Computed values

Within HSE, PtNi (space group R-3m) is found to have a unit cell volume (hexagonal axes, 6 atoms) of 81.52 Å³ and a volume per atom of 13.59 Å³.